Calculated properties

Formula & Symmetry & Theory & Result \\
\hline
Sn$_{4}$Se$_{4}$Br & I4/m & r²SCAN+rVV10 & rigidity modulus 15 GPa; Young's modulus of elasticity 38 GPa \\
Mg$_{4}$Ag$_{2}$Zn$_{3}$ & P$\bar{3}$m1 & r2SCAN & CIELAB lightness L* 92; a* value -1; CIELAB b* -1; C* 2 \\